Calculated properties

With r2SCAN, harmonic, at constant volume, we obtain for Li₆TlGe (P4/mmm, no. 123) (at: M) a constant-volume heat capacity at 298 K (r2SCAN, harmonic approximation) of 175.2 J/(mol K).

Calculations on B2 Mo₀.₅W₀.₅ (MoW) with GGA-PBEsol yield a directionally averaged linear coefficient of thermal expansion (CTE) at 300 K of 4.693 10⁻⁶/K, a Grüneisen parameter at 300 K of 1.692, an isobaric heat capacity at 300 K of 47.70 J/(mol K) and a 298.15 K entropy of 61.12 J/(mol K).

Calculations on rock-salt CaTe (Fm-3m) with PET-OMAD-S (machine-learned potential) yield a directionally averaged linear coefficient of thermal expansion (CTE) at 300 K of 13.69 10⁻⁶/K, a Grüneisen parameter at 300 K of 1.306, an isobaric heat capacity at 300 K of 49.00 J/(mol K) and a 298.15 K entropy of 80.68 J/(mol K). Experiment gives it a standard entropy of 80.8 J/(mol K) (B1, 298.15 K).

Calculations on AgBe₃AlO₅ (R3m, no. 160) with PET-OMAD, quasi-harmonic to first order, at constant pressure (on a structure that the potential relaxed and DFT didn't) yield a heat capacity at constant pressure at 300 K by a learned potential of 157 J/(mol K).

Calculations on K2BaSrAs2 (P-6m2) with a learned potential, harmonic, at constant volume, on a structure that the potential relaxed and DFT didn't yield a lattice specific heat C_v at 298 K (harmonic phonons, ML potential) of 146.4 J/(mol K).

With GGA-PBEsol, we obtain for AgPt (P4/mmm) a directionally averaged linear coefficient of thermal expansion (CTE) at 300 K of 11.76 10⁻⁶/K, a Grüneisen parameter at 300 K of 2.568, an isobaric heat capacity at 300 K of 50.62 J/(mol K) and a 298.15 K entropy of 81.74 J/(mol K).

With PBEsol, quasi-harmonic to first order, at constant pressure, with the electrons' part, if any, we obtain for C14 HfAl₂ a C_p at 300 K (PBEsol) of 68.7 J/(mol K).

With GGA-PBEsol, we obtain for In (I4/mmm, no. 139) (at 2 GPa) a directionally averaged linear coefficient of thermal expansion (CTE) at 300 K of 22.54 10⁻⁶/K, a Grüneisen parameter at 300 K of 2.192, an isobaric heat capacity at 300 K of 26.07 J/(mol K) and a 298.15 K entropy of 54.97 J/(mol K). Experimentally, In (A6 (tetragonal), I4/mmm) at ambient pressure has a heat capacity of 26.74 J/(mol K) (298 K) and a standard entropy of 58.07 J/(mol K) (298 K). Experimentally, In (tetragonal, I4/mmm) at ambient pressure has a linear thermal expansion coefficient of 33 10⁻⁶/K and a Grüneisen parameter of 2.35 (293 K).